Task: estimate the r2SCAN with HSE06 band edges result for Zr$_2$Ga on SiGe(001) (remark: this method failed its lab check).
Answer: electron Schottky barrier 0.38 eV and hole Schottky barrier 0.65 eV

Task: estimate the r2SCAN with HSE06 band edges result for an interstitial hydrogen atom (H$_\text{i}$) in CaV$_2$O$_6$ in C2/m (under the most favorable growth conditions for the defect).
Answer: formation energy at the VBM for charge state +1 -2.55 eV and formation energy at the VBM for charge state 0 0.43 eV

Q: What does r2SCAN+rVV10 give for Fr4Br3Cl in Pm-3m?
A: The conduction-band density-of-states effective mass is 0.34 m_0, the effective conduction band density of states (300 K) is 5e+18 cm^-3, the energy offset of the second conduction band from the first is 0.87 eV, the m$_h$ is 2.0 m_0, the hole density-of-states effective mass is 11 m_0 and the effective density of states in the valence band at room temperature is 9.6e+20 cm^-3.

Task: estimate the r2SCAN+rVV10 with HSE06 band edges result for a fluorine-for-sulfur substitution (FS) in ordered W$_{0.5}$Mo$_{0.5}$SeS in P-6m2 (under the most favorable growth conditions for the defect).
Answer: defect formation energy at mid-gap 1.89 eV

Q: What does HSE06 give for a gallium-for-hafnium substitution paired with an yttrium-for-zirconium substitution (GaHf–YZr) in ordered Hf$_{0.5}$Zr$_{0.5}$O$_2$ in Pc (chemically ordered alloy) (remark: Ga_Hf–Y_Zr(-4) can rearrange into a lower defect; some electrons of Ga_Hf–Y_Zr(-4) may be the host's own; the host may rearrange around Ga_Hf–Y_Zr(-4); shallow levels aren't counted)?
A: The min. stable charge state is -4 e.

Q: What does PBEsol give for CoPTe (1 0 0) in P2$_1$/c (t$_{film}$ = 11.5 Å)?
A: The average nearest-neighbour interatomic distance is 2.253 Å, the separation of the film's two opposite outermost atomic planes is 9.619 Å and the shortest interatomic distance d$_{min}$ is 2.068 Å.

Task: estimate the r2SCAN result for the (10-11) surface of Sn2TaNbS4 in P-6m2 (ending in Nb over Sn and S and, on the other side, ending in Ta over S).
Answer: mean specific surface energy 0.98 J/m² and azimuthally averaged mean surface stress (tensile > 0) 0.5 N/m

Q: What does r2SCAN+U give for La$_3$MnO$_6$ in Cmc2$_1$?
A: The electron effective mass along [001] is 9.1 m_0 and the b-axis electron effective mass is 15 m_0.

Q: What does r2SCAN give for LiGdCu$_2$P$_2$ in P-3m1?
A: The V$_{zz}$ at the Li nucleus is 0.03 ×10²¹ V/m², the V$_{zz}$ at the Gd nucleus is 0.39 ×10²¹ V/m², the EFG asymmetry (Gd) is 0.00, the absolute value of the nuclear quadrupole coupling constant of gadolinium is 11.9 MHz, the max. NQR freq. (Gd) is 5.97 MHz and the V$_{zz}$ at the Cu nucleus is 3.39 ×10²¹ V/m².

Task: estimate the r2SCAN+D3(BJ)-ATM result for ordered LiNbSe$_{1.5}$S$_{0.5}$ in P3m1.
Answer: average volume per atom 17 A^3/atom

Task: estimate the r2SCAN+rVV10 result for Sc$_3$InN(100) [Pm-3m] on a RuAl(100) [Pm-3m] substrate.
Answer: work of separation 4.35 J/m², shortest nearest-neighbour distance across the interface 2.30 Å and contact potential difference V$_{CPD}$ -1.00 eV

Q: What does r2SCAN give for ScAg$_4$Al in F-43m?
A: The lowest zone-centre optic mode frequency (negative when imaginary) is -47.07 cm^-1.

Q: What does r2SCAN give for MgPd$_6$Au$_5$ in Cmmm?
A: The average Bader charge of Mg is 1.61 e, the average Bader charge of Pd is -0.11 e and the average Bader charge of Au is -0.19 e.

Task: estimate the HSE06 result for ScNpZrO$_6$ in P4$_2$nm.
Answer: theoretical bandgap energy 3.2 eV

Q: What does r2SCAN+rVV10 give for OsBr2F2 in Cmmm?
A: The convex hull distance ΔE$_{hull}$ is 0.0 meV per atom, the atomization energy per atom is 3.76 eV atom⁻¹, the density ρ is 6.57 g/cc and the DFT+SOC formation energy is -1.094 eV atom⁻¹.

Q: What does GAM give for TiCo4Al3 in I4/mmm (at 9 GPa)?
A: The average volume per atom is 11 A^3/atom.